Computed values

trigonal TiS<sub>2</sub>(0001) on orthorhombic Mg<sub>2</sub>PN<sub>3</sub>(100)
functional: r2SCAN+rVV10
work of separation (WoS): 0.73 J m-2
shortest film–substrate distance: 2.58 angstrom
interface dipole (ID): 2.30 eV

Li<sub>2</sub>CoW<sub>2</sub>O<sub>8</sub> (P-1, triclinic)
functional: r2SCAN+U
CBM effective mass: 6.80 m_e

SrCuScSe<sub>3</sub> (P2<sub>1</sub>/m, monoclinic), free holes
functional: r2SCAN+SOC
remark: The undoped crystal's own electrons and holes change the coefficient by 10 μV/K or more up to 10¹⁸ per cm³ at 600 K and up to 10¹⁹ at 900 K, and the second set's often at heavier doping and lower temperature too. Those values, of which some even have their sign reversed, hang on the gap, and on giving electrons and holes the same relaxation time. r2SCAN usually makes a gap too narrow. HSE06 gives these bands a gap of 1.27 eV
thermoelectric power at 600 K and a carrier density of 1e+18 cm⁻³: 463 μV/K
thermoelectric power at 600 K and a carrier density of 1e+19 cm⁻³: 441 μV/K
thermoelectric power at 600 K and a carrier density of 1e+20 cm⁻³: 247 μV/K
thermoelectric power at 600 K and a carrier density of 1e+21 cm⁻³: 56 μV/K

Hg2ReF6 (P-31m)
functional: r2SCAN+rVV10
NN Re–F separation: 1.88 angstrom
shortest Hg–Hg bond length: 2.81 angstrom

Cd<sub>3</sub>S<sub>2</sub>Te (C2/c, monoclinic)
functional: DFT (r2SCAN)
average distance from Te to its 6 nearest neighbors: 2.977 angstrom

Cu<sub>2</sub>Ga<sub>2</sub>W<sub>3</sub>MoO<sub>16</sub> (Pc, monoclinic)
functional: hybrid DFT (HSE06)
computed E<sub>g</sub>: 1.80 eV

C<sub>6</sub>H<sub>22</sub>N<sub>2</sub>O<sub>6</sub>P<sub>2</sub> (P2<sub>1</sub>/c, monoclinic)
functional: r2SCAN+rVV10
NN H–O separation: 1.00 angstrom
NN H–N separation: 1.03 angstrom
NN C–H separation: 1.09 angstrom
NN H–P separation: 1.40 angstrom
NN P–O separation: 1.51 angstrom

magnesium orthogermanate (Mg<sub>2</sub>GeO<sub>4</sub>) (Fd-3m, cubic), Mg self-interstitial (Mg<sub>i</sub>)
functional: r2SCAN with HSE06 band edges
remark: further charges may be stable
ε(2+/0) − E<sub>v</sub>: 3.91 eV
E<sub>c</sub> − ε(2+/0): 1.31 eV